Simulation summary

Formula & Space group & System & Method & Remark & Result \\
\hline
CuAsS$_2$ & Pnma & - & hybrid DFT (HSE06) & - & calculated minimum direct energy gap 1.20 eV; calculated E$_g$ (with SOC) 1.15 eV \\
KYGe$_2$O$_6$ & C2/c & - & DFT (r2SCAN) & - & calculated Kane parameter E$_p$ for the transition across the lowest direct bandgap 0.31 eV \\
K$_3$Ag$_3$Ta$_2$Se$_8$ & C2/c & - & r²SCAN+rVV10 & - & elastic stiffness C44 7.2 GPa; elastic stiffness C55 4.8 GPa; elastic stiffness C66 4.9 GPa; elastic stiffness C15 -1.9 GPa; elastic stiffness C25 -2.7 GPa; elastic stiffness C35 0.1 GPa \\
In$_2$O$_3$ & C2/m & - & hybrid DFT (HSE06) & - & net magnetization 0.00 μ_B/atom \\
InSn$_2$Te$_3$ & P$\bar{3}$m1 & - & r²SCAN+rVV10 & - & atomic volume 30.9 A^3/atom \\
epsilon-MoO$_3$ & - & Mo 3d XPS peak, reference: molybdenum, in space group 229 & DFT (r2SCAN) & - & VBM-referenced binding energy (BE) 230.09 eV; XPS chemical shift 2.19 eV; initial-state contribution to the core-level shift 0.50 eV; relaxation contribution to the binding energy shift 1.69 eV \\
La$_3$RuSi$_3$ & C2/m & - & DFT (r2SCAN) & - & net magnetization 0.00 μ_B/atom \\
P$_2$Te$_5$ & C2/m & - & rVV10 & - & DOS within ~0.2 eV of E$_F$ 0.123 states/eV per atom; shear modulus (VRH average) 14.69 GPa; isotropic Young's modulus in the Voigt–Reuss–Hill (VRH) scheme 37.20 GPa; Poisson's ratio (Voigt–Reuss–Hill average) 0.267 \\
Cu$_2$InGaTe$_2$Se$_2$ & C2 & missing gallium atom (VGa) & r²SCAN+rVV10 with HSE06 band edges & further charges may be stable & (−2/−1) double acceptor level above the valence band 0.32 eV; (−2/−1) double acceptor level below the conduction band 0.66 eV \\
ScCo$_2$Zn & Cmcm & - & DFT (r2SCAN) & - & net magnetization 0.00 μ_B/atom \\
FeCmTeO$_6$ & P$\bar{3}$1c & - & hybrid DFT (HSE06) & - & calculated electronic band gap 3.58 eV \\
AlGaTe$_2$ & P4/nmm & -1% isotropic strain within the (001) plane & DFT (r2SCAN) & - & elastic strain energy 1.784 meV atom⁻¹; half-trace of the in-plane stress tensor (compression negative) -1.332 GPa \\